Computed values

[r2SCAN+rVV10 with HSE06 band edges] V (110)/La2O3 (0001) (A-type sesquioxide type): electron barrier = 1.00 eV
[r2SCAN with HSE06 band edges] Si (001)–GdSi interface, with segregated B (remark: this method failed its lab check; 4f levels left out): electron barrier = 0.37 eV, hole barrier = 0.75 eV
[r2SCAN+rVV10 with HSE06 band edges] P-3m1 Ag2F(01-11) on F-43m CdSe(110), fit 2 (remark: this method failed a lab check: a barrier's change between two metals on one substrate): electron barrier = 0.0635 eV, hole barrier = 1.33 eV
[r2SCAN] interfacial O interstitial, ZrSi2(010) on Si(001), at a coverage of 1.69 × 10¹⁴ atoms cm⁻² (remark: an idealized interface; this method failed its lab check): electron barrier = 0.19 eV, hole barrier = 0.59 eV
[r2SCAN with HSE06 band edges] InAlAs2 (001)–AuGa2 interface (remark: this method failed a lab check: a barrier's change between two contacts on one III–V crystal; this method failed a lab check: a barrier's change between two nitrides or other such compounds on Si or Ge): electron barrier = 0.686 eV, hole barrier = 0.674 eV
[r2SCAN+rVV10 with HSE06 band edges] Fd-3m NdPt2(110) on R-3c LaAlO3(10-14) (remark: this method failed a lab check: a barrier's change between two metals on one substrate; 4f levels left out): electron barrier = 2.37 eV, hole barrier = 2.88 eV
[r2SCAN with HSE06 band edges] CdS (0001)–ZrSi interface (remark: this method failed a lab check: a barrier's change between two contacts on one III–V crystal; this method failed a lab check: a barrier's change between two nitrides or other such compounds on Si or Ge): electron barrier = -0.05 eV, hole barrier = 2.21 eV
[r2SCAN+rVV10 with HSE06 band edges] P21/c MoO2(010) on C2/m Ga2O3(100) (remark: this method failed a lab check: a barrier's change between two metals on one substrate): electron barrier = 2.48 eV, hole barrier = 1.69 eV
[r2SCAN+rVV10 with HSE06 band edges] cubic HfB12 (110) deposited on tetragonal CdZnTe2 (100) [zincblende (110)] (remark: this method failed a lab check: a barrier's change between two metals on one substrate): electron barrier = 0.87 eV, hole barrier = 0.66 eV
[HSE06] Bi in place of Ge at the interface of NiGe(010) on Ge(001), 1.55×10¹⁴ per cm² (remark: an idealized interface; the same calculation in r2SCAN failed its lab check): electron barrier = 0.50 eV, hole barrier = 0.25 eV
[r2SCAN+rVV10 with HSE06 band edges] cubic RhSi (100) deposited on cubic BaSnO3 (100) (remark: this method failed a lab check: a barrier's change between two metals on one substrate): electron barrier = -0.115 eV, hole barrier = 2.70 eV
[r2SCAN with HSE06 band edges] AlN (10-10)–Y2Au interface (remark: this method failed its lab check): electron barrier = 2.82 eV, hole barrier = 2.78 eV
[r2SCAN with hybrid band edges] amorphous Si0.8Hf0.2O2 on 4H-SiC (remark: a learned potential made the glass; this method failed a lab check: barrier for electrons): electron barrier = 2.40 eV
[r2SCAN with HSE06 band edges] Ga2AsSb (001)–Be5Au interface (remark: this method failed its lab check): electron barrier = -0.09 eV, hole barrier = 0.50 eV
[r2SCAN+rVV10 with HSE06 band edges] MAX-phase Ti2AlN (0001) deposited on cubic BaO (100) (remark: this method failed a lab check: a barrier's change between two metals on one substrate): electron barrier = 1.08 eV, hole barrier = 2.15 eV
[r2SCAN with HSE06 band edges] CdS (0001)–Ca interface (remark: this method failed a lab check: a barrier's change between two contacts on one III–V crystal; this method failed a lab check: a barrier's change between two nitrides or other such compounds on Si or Ge): electron barrier = -0.69 eV, hole barrier = 2.85 eV
[r2SCAN with hybrid band edges] B0.7Sc0.3O1.5–AlGaAs2 interface (remark: a learned potential made the glass; this method failed its lab check): electron barrier = 2.104 eV, hole barrier = 4.394 eV
[r2SCAN+rVV10 with HSE06 band edges] tetragonal Ir3Si (001) deposited on fluorite CaF2 (110) (remark: this method failed a lab check: a barrier's change between two metals on one substrate): electron barrier = 4.56 eV, hole barrier = 4.93 eV
[r2SCAN with HSE06 band edges] Y3Si5 on Si(111), with segregated H (remark: this method failed its lab check): electron barrier = 0.26 eV, hole barrier = 0.86 eV
[r2SCAN with hybrid band edges] Zn0.9Zr0.1O1.1–GaN interface (remark: a learned potential made the glass; this method failed a lab check: barrier for electrons): electron barrier = -0.466 eV
[r2SCAN+rVV10 with HSE06 band edges] Ti (0001)/YVO4 (100) (zircon type): electron barrier = 0.17 eV
[r2SCAN with HSE06 band edges] ScPd3 on ZnO(0001) (remark: this method failed its lab check): electron barrier = -0.83 eV, hole barrier = 3.33 eV
[r2SCAN+rVV10 with HSE06 band edges] L12 HfIr3 (100) deposited on hexagonal SrCuAs (10-10) (remark: this method failed a lab check: a barrier's change between two metals on one substrate): electron barrier = 0.63 eV, hole barrier = -0.10 eV
[r2SCAN with HSE06 band edges] ZnO (0001)–IrGa interface (remark: this method failed its lab check): electron barrier = 0.22 eV, hole barrier = 2.28 eV
[r2SCAN+rVV10 with HSE06 band edges] Ru (0001)/La2SiO5 (−101) (X1 oxyorthosilicate type): electron barrier = 2.80 eV
[r2SCAN+rVV10 with HSE06 band edges] W(110) on Al2O3(11−20) (corundum structure): electron barrier = 2.99 eV [experimental value: W on Al2O3: Schottky barrier for electrons 3.9 eV (film, STM hot-electron injection)]
[r2SCAN with HSE06 band edges] AlAs (001)–Tm interface (remark: this method failed a lab check: a barrier's change between two contacts on one III–V crystal; this method failed a lab check: a barrier's change between two nitrides or other such compounds on Si or Ge; 4f levels left out): electron barrier = 0.427 eV, hole barrier = 1.57 eV
[r2SCAN+rVV10 with HSE06 band edges] cubic La (110) deposited on pyrochlore Ca2Nb2O7 (110) (remark: this method failed a lab check: a barrier's change between two metals on one substrate): electron barrier = 0.10 eV, hole barrier = 2.83 eV
[r2SCAN+rVV10 with HSE06 band edges] Cmcm CaAg(010) on Fm-3m ZrO2(111) (remark: this method failed a lab check: a barrier's change between two metals on one substrate): electron barrier = 0.27 eV, hole barrier = 4.73 eV
[r2SCAN with hybrid band edges] AlHoO3–ML MoSe2 interface (remark: a learned potential made the glass; this method failed its lab check; 4f levels left out): electron barrier = 2.494 eV, hole barrier = 2.077 eV
[r2SCAN+rVV10 with HSE06 band edges] Cu3Au (111)/Y2Si2O7 (111) (thortveitite type): electron barrier = 2.55 eV
[r2SCAN+rVV10 with HSE06 band edges] Pnma Ni3B(011) on Pca21 ZrO2(100) (remark: this method failed a lab check: a barrier's change between two metals on one substrate): electron barrier = 1.64 eV, hole barrier = 3.86 eV